DFT results

At the r²SCAN level, Ta6MoFe [I4/mmm] shows a compression modulus of 207 GPa. According to r²SCAN+rVV10, CsHgAsCl6 [P312] has a convex hull distance ΔE_hull of 99 meV per atom, a cohesive energy of the solid of 2.53 eV atom⁻¹, a ρ of 3.45 g/cm³ and a formation energy with SOC of -1.145 eV atom⁻¹.